Calculated properties

HISS gives the (010) Nb1 O4 Rh1 surface (space group P2/c) (5.7 Å slab) (remark: doubtful: it includes the strain energy of another functional's geometry) a γ<sub>surf</sub> of 1.58 J/m^2.
r2SCAN+U gives Ba2 Co1 O6 Sb1 (space group I4/mmm) a phonon free energy at 50 K of 55 meV per atom, a phonon free energy at 100 K of 53 meV per atom, a phonon free energy at 200 K of 42 meV per atom, a phonon free energy at 298 K of 22 meV per atom, a phonon free energy at 600 K of -77 meV per atom and a phonon free energy at 1000 K of -265 meV per atom.
r2SCAN+rVV10 predicts that ordered Cd<sub>0.8</sub>Zn<sub>0.2</sub>S (space group R3m) has a magnetic moment per atom of 0.00 μ_B/atom.
r2SCAN+rVV10 with HSE06 band edges gives N on Se's site in Mo2SeS3 (space group P3m1) an unpaired-electron count n<sub>unp</sub> at a net charge of 0 of 1 and an unpaired-electron count n<sub>unp</sub> at a net charge of -1 of 0.00.
r2SCAN meta-GGA gives Co5 Pt6 Rh1 (space group Immm) a magnetic moment per atom of 1.14 μ_B/atom.
r2SCAN meta-GGA predicts that Au4 Ca3 P2 (space group C2/m) has an imaginary part of the interband dielectric function at 0.5 eV of 6.4, an imaginary part of the interband dielectric function at 0.75 eV of 4.0, an imaginary part of the interband dielectric function at 1 eV of 3.4, an imaginary part of the interband dielectric function at 1.25 eV of 3.5, an imaginary part of the interband dielectric function at 1.5 eV of 6.0 and an imaginary part of the interband dielectric function at 2 eV of 19.
r2SCAN+rVV10 predicts that Ce1 Sb1 Te1 (space group Pnma) has an occupied Sb 5p band centre relative to E<sub>F</sub> of -2.68 eV, a Te 5s orbital occupancy per atom of 1.7, an occupied Te 5s band centre relative to E<sub>F</sub> of -10.77 eV, a Te 5p orbital occupancy per atom of 4.4 and an occupied Te 5p band centre relative to E<sub>F</sub> of -2.42 eV.
r2SCAN meta-GGA predicts that Cu1 Pd1 Sc1 Sn1 (space group F-43m) has a wavenumber of the lowest-lying optical phonon at the Brillouin zone centre (negative if imaginary) of 96.24 cm^-1.
r2SCAN with HSE06 band edges predicts that a W-on-Bi antisite (W<sub>Bi</sub>) in Bi2 O9 W2 (space group Pbcn) (remark: further charges may be stable) has a mean energy of the phonons coupled to hole capture by a centre of charge +2 of 77 meV, a Huang–Rhys factor S (lower bound, hole capture, q = +2) of 9.5 and a PL FWHM (300 K, hole capture, initial charge +2) of 0.59 eV.
r2SCAN meta-GGA predicts that AcGaF6 (space group R-3m) has a first-order pressure coefficient of the electronic gap of 57.2 meV/GPa, a calculated volume deformation potential of the band gap a<sub>V</sub> of -6.32 eV, a calculated dE_g^dir/d ln V of -6.32 eV and a modulus of hydrostatic compression of 111 GPa.
r2SCAN+rVV10 predicts that C<sub>11</sub>H<sub>12</sub>N<sub>6</sub>O<sub>3</sub> (space group Cc) has a ΔH<sub>f</sub> of -0.14 eV atom⁻¹.
r2SCAN meta-GGA predicts that CaMgInSn (space group Pmmm) has a zz component of the Ca electric-field-gradient tensor in its principal axis system of 0.41 ×10²¹ V/m², a η<sub>Q</sub>(Ca) of 0.78, a Ca quadrupolar coupling magnitude of 0.401 MHz, a highest NQR transition frequency for Ca of 0.080 MHz, a zz component of the Mg electric-field-gradient tensor in its principal axis system of -0.21 ×10²¹ V/m² and a η<sub>Q</sub>(Mg) of 0.30.
HSE06 hybrid DFT gives Mg3Sb2 (space group P-3m1) a calculated energy gap of 0.62 eV. In the lab, Mg3Sb2 (P-3m1) shows a band gap of 0.82 eV (0 K).
r2SCAN meta-GGA gives La1 O24 Y15 (space group C2) an upper limit of the energy barrier to polarisation reversal of 161 meV per atom, a potential-well depth of the polar phase (upper limit) of 161 meV per atom, an ideal polarisation reversal field (upper limit) of 63.3 MV/cm and an energy of the nonpolar reference structure relative to the polar phase of 161 meV per atom.
r2SCAN meta-GGA gives CuSeF (space group Pmn21) a perceptual lightness L* of 74, a CIELAB a* (+ red, − green) of 6, a colour coordinate b* of -6 and a chroma (C*<sub>ab</sub>) of 9.
MACE-MPA-0 (machine-learned potential) gives Y3Sc5O4 (space group C2) an isotropic shear modulus μ (Hill approximation) of 50.49 GPa, a VRH Young's modulus of 130.1 GPa, a maximum phonon frequency at Γ (simulation cell) of 397.1 cm^-1, an E<sub>mix</sub> (ref. Sc<sub>2</sub>O and Y<sub>2</sub>O, both I41/amd) of 52.02 meV per atom, a polycrystalline Poisson's ratio ν (Hill average) of 0.289 and a v<sub>L</sub> (polycrystal) of 6.208 km s⁻¹.
r2SCAN meta-GGA predicts that Br substituting for O (6-fold site) in SrCu2O3 (space group Cmmm) (1 in 18) has an energy of substitution of 3.38 eV.
HSE06 hybrid DFT gives C<sub>6</sub>H<sub>12</sub>CuN<sub>4</sub>OS<sub>2</sub> (space group Cc) a calculated energy gap of 3.63 eV.
EAM (force field) predicts that Cu2Al (space group Cmcm) has a mean atomic volume of 13.6 Å³ per atom.
r2SCAN meta-GGA gives Fe1 Sc6 Te2 (space group P-62m) a Fe local moment of 2.39 μB.
r2SCAN meta-GGA predicts that the (011) surface of TaNb2B4 (space group Immm) (ending in Nb over B and, on the other side, ending in Ta over Nb) has a mean surface excess energy per unit area of 3.84 J/m^2 and a half the trace of the mean surface stress tensor (tensile positive) of 3.6 N/m.
r2SCAN+rVV10 gives La5Sb2As2 (space group Cmce) a density of states at the Fermi energy including spin-orbit interaction of 0.89 per eV per atom.
r2SCAN meta-GGA gives Pd2 Zn1 (space group Pnma) an elastic shear modulus of 52.0 GPa, a Young's modulus (Y) of 141 GPa, a Poisson ratio (ν) of 0.36, a volumetric mass density of 10.8 g/cc, a modulus of hydrostatic compression of 165 GPa and an A<sub>U</sub> of 0.55.
r2SCAN+SOC predicts that As2 Sn1 Zn1 (space group P-4m2) (remark: The undoped crystal's own electrons and holes change the coefficient by 10 μV/K or more up to 10¹⁸ per cm³ at 300 K, up to 10¹⁹ at 600 K and up to 10²⁰ at 900 K, and the second set's often at heavier doping and lower temperature too. Those values, of which some even have their sign reversed, hang on the gap, and on giving electrons and holes the same relaxation time. r2SCAN usually makes a gap too narrow. HSE06 gives these bands a gap of 0.42 eV) has a 300 K thermoelectric power (TEP) without doping of -164 μV/K, a 600 K thermoelectric power (TEP) without doping of -137 μV/K and a 900 K thermoelectric power (TEP) without doping of -107 μV/K.
r2SCAN meta-GGA gives Sc2TiPd5 (space group Pbam) a mean net atomic charge of Sc from Bader analysis of 1.64 e, a mean net atomic charge of Ti from Bader analysis of 1.49 e and a mean net atomic charge of Pd from Bader analysis of -0.95 e.
r2SCAN meta-GGA predicts that As1 Ca1 Cu1 O5 (space group P2<sub>1</sub>2<sub>1</sub>2<sub>1</sub>) has a bulk modulus B of 63 GPa.
r2SCAN with HSE06 band edges predicts that a Ba monovacancy (V<sub>Ba</sub>) in Ba2 F1 In1 O3 (space group P4/nmm) (2c position, (x, y, z) = (0.25, 0.25, 0.38)) (remark: further charges may be stable) has a (-2/-1) charge transition level above the VBM of 0.77 eV and a (-2/-1) charge transition level below the CBM of 2.85 eV.
r2SCAN meta-GGA predicts that SrIn2 (space group P63/mmc) has a 1D u<sub>rms</sub>(Sr) at 0 K of 0.045 Å and a 1D u<sub>rms</sub>(In) at 0 K of 0.042 Å.
M06-HF gives As1 Ni1 Sc1 (space group F-43m) (constrained to the ScPdAs lattice) a magnetic moment per atom of 0.00 μ_B/atom.
HSE06 hybrid DFT gives Ce2 K1 Se3 (space group P6<sub>3</sub>/mmc) a calculated energy gap of 0.00 eV.
r2SCAN meta-GGA predicts that B-Nb<sub>2</sub>O<sub>5</sub> (space group C2/c) has a zz component of the Nb electric-field-gradient tensor in its principal axis system of 6.03 ×10²¹ V/m², a η<sub>Q</sub>(Nb) of 0.45, a Nb quadrupolar coupling magnitude of 46.6 MHz and a highest NQR transition frequency for Nb of 7.65 MHz.
r2SCAN+rVV10 gives ScAlNb2Te6 (space group P-3m1) a mean atomic volume of 28.2 Å³ per atom.